Computed values

Cu2HgSiS2Se2 (Fmm2) was studied in r2SCAN, where its me* equals 0.14 m_e.
Within PBEsol, monoclinic BaAu2As2 (No. 11) is found to have a heat of formation of -0.59 eV/atom.
In experiments on MnSc2S4 (Fd-3m), the density is 3.03 g/cm³ (spinel). MnSc2S4 (Fd-3m) was studied in r2SCAN, where its shear modulus G equals 29.6 GPa, its elastic modulus equals 78.6 GPa, its ν equals 0.33, its volumetric mass density equals 3.04 g/cm3, its bulk modulus (K) equals 76.4 GPa and its A^U equals 0.47.
Within r2SCAN, orthorhombic Sr3Pt4Ge4 (No. 71) is found to have a bare Drude plasma energy of 3.82 eV, a minimum unscreened plasma energy over polarizations of 2.33 eV, a lowest plasmon frequency of 13.43 eV, a localized surface plasmon resonance quality factor −ε1/ε2 at 633 nm of 0.65 and a solar-weighted absorptance of an optically thick sample of 43 %.
Within HSE06, rhombohedral sodium hexafluorobismuthate (No. 148) is found to have a calculated energy band gap of 5.37 eV.
Within r2SCAN, Ge5SSe2Te2 (R3m) (remark: doubtful: it relaxed to a cell whose proportions differ from the given one's by over 8%) is found to have a harmonic mean of the directional hole effective masses of 0.570 m_e, a Hill-averaged shear modulus GH of 21.59 GPa, an E_VRH of 53.00 GPa, an elastic modulus C11 of 94.32 GPa and an elastic modulus C12 of 28.23 GPa.
monoclinic Mn2VS4 (No. 8) was studied in r²SCAN+rVV10, where its heat of formation equals -1.07 eV/atom.
Within Boltzmann equation in the hybrid HSE06, orthorhombic Y5Bi2O6F9 (No. 36) is found to have a HSE06 coherence fraction κC/(κP + κC) at 300 K of 53 %, a HSE06 average phonon linewidth-to-frequency ratio at 300 K of 6.5 % and a mean phonon thermal conductivity at 300 K from Boltzmann transport with the HSE06 hybrid functional of 1.29 W/mK.
triclinic AgTa2F12 (No. 2) was studied in HSE06, where its highest Ag on-site moment magnitude within atom-centered spheres equals 0.67 μ_B.
Within r²SCAN+rVV10 with HSE06 band edges, a hexagonal technetium(10-11)/rhombohedral indium fluoride (10-14) Schottky contact (remark: this method failed a lab check: a barrier's change between two metals on one substrate) is found to have an electron Schottky barrier of 1.31 eV and a hole Schottky barrier of 5.12 eV.
SnVS3 (Pnma) (at 300 K) was studied in r²SCAN+rVV10, where its median speed of heat-carrying phonons along the lowest-κ direction equals 1.6 km/s and its median relaxation time τ of the heat carriers in the most thermally resistive direction equals 16 ps.
Within r²SCAN+U+rVV10, monoclinic Li2MnSnCl8 (No. 10) is found to have a cell volume per atom of 22.2 Å^3/atom.
Within r2SCAN, monoclinic Pd8InP2 (No. 12) is found to have a shear modulus G of 37.5 GPa, an elastic modulus of 104 GPa, a ν of 0.39, a volumetric mass density of 10.1 g/cm3, a bulk modulus (K) of 162 GPa and an A^U of 1.5.
rhombohedral SrCmN2 (No. 166) was studied in r2SCAN, where its heat of formation equals -1.10 eV/atom.
Within r²SCAN+rVV10, AgRh2Te4 (Fd-3m) is found to have a cell volume per atom of 25.2 Å^3/atom.
Within r²SCAN+U, trigonal AcCrOsO6 (No. 149) is found to have a heat of formation of -2.32 eV/atom.